First-principles data

- β-Al0.25Ga1.75O3/β-In0.25Ga1.75O3 on β-In0.25Ga1.75O3(010): a dielectric-dependent hybrid + SOC ΔEc (second layer relative to the first layer) -0.403 eV, calculated band gap of the first layer 5.046 eV, calculated band gap of the second layer 4.747 eV
- CdS/HgMgS (62.5% Hg) heterostructure on a (001) InP substrate: HSE06 + SOC ΔEc (second layer relative to the first layer) -0.329 eV, ΔEv (first layer relative to the second layer) -0.239 eV, calculated band gap of the first layer 2.09 eV, calculated band gap of the second layer 1.52 eV
- GaAs0.9375P0.0625/Al0.6875Ga0.3125As on AlAs(001): HSE06 + SOC ΔEc (second layer relative to the first layer) 0.250 eV, ΔEv (first layer relative to the second layer) 0.392 eV, calculated band gap of the first layer 1.318 eV, calculated band gap of the second layer 1.961 eV
- In0.1875Al0.8125Sb/In0.875Al0.0625Ga0.0625As on InAs(001): HSE06 + SOC ΔEc (second layer relative to the first layer) -1.272 eV, ΔEv (first layer relative to the second layer) 0.374 eV, calculated band gap of the first layer 1.271 eV, calculated band gap of the second layer 0.372 eV